## 3C-aluminum nitride, point defect S$_\text{N}$
DFT-HSE06 results
trap level E$_{t}$ − E$_{v}$ (+1/0): 4.48 eV
trap depth E$_{c}$ − E$_{t}$ (+1/0): 0.08 eV

## AlCuTeS [Cc, no. 9], point defect F$_\text{Te}$
r2SCAN with HSE06 band edges results
trap level E$_{t}$ − E$_{v}$ (+1/-1): 1.51 eV
trap depth E$_{c}$ − E$_{t}$ (+1/-1): 0.97 eV

## BeCdSe$_{2}$ [Pna2$_{1}$, no. 33], point defect Al$_\text{Be}$
DFT-HSE06 results
trap level E$_{t}$ − E$_{v}$ (+1/0): 2.78 eV
trap depth E$_{c}$ − E$_{t}$ (+1/0): 0.03 eV

## CaMgP$_{2}$O$_{7}$ (calcium magnesium pyrophosphate) [P$\bar{1}$, no. 2], point defect H$_\text{i}$
r2SCAN with HSE06 band edges results
trap level E$_{t}$ − E$_{v}$ (+1/-1): 4.29 eV
trap depth E$_{c}$ − E$_{t}$ (+1/-1): 2.92 eV

## alpha-silicon nitride [P31c, no. 159], point defect B$_\text{N}$, crystallographic site 2a located at 0, 0, 0.29
DD-RSH-CAM results
trap level E$_{t}$ − E$_{v}$ (-1/-2): 5.67 eV
trap depth E$_{c}$ − E$_{t}$ (-1/-2): 1.62 eV

## α-beryllia, point defect Cl$_\text{O}$
DFT-HSE06 results
remark: further charges may be stable
trap level E$_{t}$ − E$_{v}$ (+1/-1): 8.32 eV
trap depth E$_{c}$ − E$_{t}$ (+1/-1): 1.25 eV

## 4H-SiC [P63mc], interstitial F next to interstitial F
DFT-HSE06 results
remark: the host may rearrange around F_i–F_i(+2)
trap level E$_{t}$ − E$_{v}$ (+2/0): 0.78 eV
trap depth E$_{c}$ − E$_{t}$ (+2/0): 2.36 eV

## BeHgSe$_{2}$ [Pna2$_{1}$, no. 33], point defect Br$_\text{Se}$, crystallographic site 4a located at 0.05, 0.6, 0.67
r2SCAN with HSE06 band edges results
remark: further charges may be stable
trap level E$_{t}$ − E$_{v}$ (+1/-1): 1.84 eV
trap depth E$_{c}$ − E$_{t}$ (+1/-1): 0.08 eV

## CdAg$_{2}$SiS$_{4}$ [Pmn2$_{1}$, no. 31], point defect Vac$_\text{Si}$
DFT-HSE06 results
remark: further charges may be stable
trap level E$_{t}$ − E$_{v}$ (-2/-3): 1.93 eV
trap depth E$_{c}$ − E$_{t}$ (-2/-3): 0.28 eV
trap level E$_{t}$ − E$_{v}$ (-3/-4): 1.96 eV
trap depth E$_{c}$ − E$_{t}$ (-3/-4): 0.24 eV

## ZnDy$_{2}$S$_{4}$ [Pnma, no. 62], point defect Zn$_\text{Dy}$, crystallographic site 4a located at 0, 0, 0
r2SCAN with HSE06 band edges results
remark: 4f levels left out
trap level E$_{t}$ − E$_{v}$ (+3/0): 0.56 eV
trap depth E$_{c}$ − E$_{t}$ (+3/0): 2.77 eV
trap level E$_{t}$ − E$_{v}$ (0/-1): 0.68 eV
trap depth E$_{c}$ − E$_{t}$ (0/-1): 2.64 eV

## NbLaBa$_{2}$O$_{6}$ [C2/m, no. 12], point defect Cr$_\text{Nb}$
r2SCAN with HSE06 band edges results
trap level E$_{t}$ − E$_{v}$ (+1/0): 1.52 eV
trap depth E$_{c}$ − E$_{t}$ (+1/0): 3.07 eV
trap level E$_{t}$ − E$_{v}$ (0/-1): 2.02 eV
trap depth E$_{c}$ − E$_{t}$ (0/-1): 2.56 eV
trap level E$_{t}$ − E$_{v}$ (-1/-2): 2.69 eV
trap depth E$_{c}$ − E$_{t}$ (-1/-2): 1.89 eV

## Al$_{7}$BN$_{8}$ [Cm, no. 8], point defect Sb$_\text{Al}$, 4b site (0.34, 0.24, 0.17)
r2SCAN with HSE06 band edges results
trap level E$_{t}$ − E$_{v}$ (+2/+1): 2.77 eV
trap depth E$_{c}$ − E$_{t}$ (+2/+1): 2.31 eV
trap level E$_{t}$ − E$_{v}$ (+1/0): 2.97 eV
trap depth E$_{c}$ − E$_{t}$ (+1/0): 2.12 eV
trap level E$_{t}$ − E$_{v}$ (0/-2): 4.54 eV
trap depth E$_{c}$ − E$_{t}$ (0/-2): 0.54 eV